Simulation summary

r2SCAN predicts that Sr2Bi2O2Te3 (C2/m, monoclinic) has a volume of the conventional unit cell of 515.3 Å³, a number of atoms in the cell of 18 and a volume per atom of 28.63 Å³.
PET-MAD-S 1.6 (machine-learned potential) predicts that Ba5Cl2Br8 (P4/n, tetragonal) has a conventional cell volume of 1064 Å³, a number of formula units Z of 2 and a volume per atom of 35.48 Å³.
r2SCAN+rVV10 gives ReSSe (P63mc, hexagonal) (remark: doubtful: it relaxed to a cell whose proportions differ from the given one's by over 8%) a unit cell volume of 117.4 Å³, a number of formula units Z of 2 and a volume per atom of 19.56 Å³.
r2SCAN+rVV10 gives AlIn3N3As (Pm, monoclinic) a unit cell volume of 132.3 Å³ and a number of atoms in the cell of 8.
PBE gives BaFe2OS2 (Pmmn, orthorhombic) a unit cell volume (Z = 2) of 238.4 Å³.
r2SCAN0 predicts that Li2AlBSe4 (I-4) has a cell volume of 323.8 Å³ and a number of formula units Z of 2.
r2SCAN predicts that GaAlSb2 (I-42d, tetragonal) has a volume of the unit cell of 466.4 Å³, a number of formula units Z of 4 and a volume per atom of 29.15 Å³.
HSE06 predicts that InV3O9 (P21/m, monoclinic) has a conventional cell volume of 267.5 Å³ and a number of formula units Z of 2.
HSE06 gives UO3 (P212121) a cell volume of 220.0 Å³ and a number of atoms in the cell of 16.
PBEsol predicts that TaTiN2 (Cmc21) has a unit cell volume (16 atoms) of 161.2 Å³ and a volume per atom of 10.07 Å³.
r2SCAN gives Zr2BS (P63/mmc) a unit-cell volume (Z = 2) of 132.3 Å³.
r2SCAN+rVV10 predicts that Ba2GaSnN (P21/m, monoclinic) has a unit-cell volume (10 atoms) of 290.3 Å³.
r2SCAN predicts that Rh5In3 (Cmmm, orthorhombic) has a unit-cell volume (Z = 2) of 253.4 Å³.
PBEsol gives Ga2AlNAs2 (Cm, monoclinic) a unit cell volume of 217.7 Å³ and a number of atoms in the cell of 12.
r2SCAN gives TlReO4 (I41/amd) a volume of the conventional unit cell of 502.6 Å³, a number of formula units Z of 4 and a volume per atom of 20.94 Å³.
r2SCAN gives MgHf2Ni9 (R-3m, rhombohedral) a unit cell volume (hexagonal axes) of 443.2 Å³, a number of formula units Z of 3 and a volume per atom of 12.31 Å³.
r2SCAN predicts that Ca5Pd2Ag2 (Cmce, orthorhombic) has a unit cell volume (36 atoms) of 946.1 Å³.
r2SCAN+rVV10 gives ZnGa2SiS6 (Pna21, orthorhombic) a conventional cell volume (40 atoms) of 840.4 Å³ and a volume per atom of 21.01 Å³.
LAK predicts that PtGe (P63/mmc, hexagonal) has a cell volume of 71.02 Å³, a number of formula units Z of 2 and a volume per atom of 17.75 Å³.
LDA gives Sc3AlPb (Pm-3m, cubic) a volume of the conventional unit cell (Z = 1) of 124.0 Å³.
PET-OMat-S (machine-learned potential) gives NbIrSi (F-43m, cubic) a volume of the unit cell (Z = 4) of 211.2 Å³.
r2SCAN gives LaRh4Bi (F-43m) a cell volume of 440.2 Å³ and a number of formula units Z of 4.
PET-MAD-S 1.6 (machine-learned potential) gives Li2ZnAl (Fm-3m) a unit cell volume of 234.7 Å³ and a number of formula units Z of 4.
r2SCAN predicts that YLuGe2O7 (C2, monoclinic) has a cell volume (Z = 2) of 303.3 Å³.
PBEsol gives Cu2Si (Fm-3m) a cell volume V (Z = 4) of 162.6 Å³ and a volume per atom of 13.55 Å³.
SevenNet-0 (machine-learned potential) predicts that CaPd2Si2 (I4/mmm, tetragonal) has a unit cell volume of 177.4 Å³ and a number of formula units Z of 2.
r2SCAN+rVV10 gives VOF2 (P4mm, tetragonal) a unit-cell volume (Z = 1) of 54.56 Å³ and a volume per atom of 13.64 Å³.
MACE-MPA-0 (machine-learned potential) predicts that ZrPtGe (Pnma, orthorhombic) has a conventional cell volume (Z = 4) of 208.3 Å³.
HSE06 predicts that CsClF2 (R-3m, rhombohedral) has a cell volume V (hexagonal axes, Z = 3) of 372.7 Å³.
r2SCAN predicts that Ru7Al (Fm-3m) has a conventional cell volume of 435.1 Å³ and a number of atoms in the cell of 32.
r2SCAN+rVV10 predicts that Y2AlSb (Amm2, orthorhombic) has a cell volume (8 atoms) of 204.4 Å³ and a volume per atom of 25.55 Å³.
r2SCAN+rVV10 gives ZnBeGe2N4 (Pc) a unit-cell volume (16 atoms) of 163.7 Å³.